Calculated properties

* BaLaPtTe3 (space group Cmcm): r2SCAN+rVV10 DOS-weighted average of E − E_F over occupied Pt 5d states -2.63 eV, tellurium 5s occupation number per atom 1.7, DOS-weighted average of E − E_F over occupied Te 5s states -10.90 eV, tellurium 5p occupation number per atom 4.7, DOS-weighted average of E − E_F over occupied Te 5p states -2.55 eV
* CuMg₂GeSe₄ (space group I4̄2m): r2SCAN+rVV10 DOS-weighted average of E − E_F over occupied Se 4p states -3.74 eV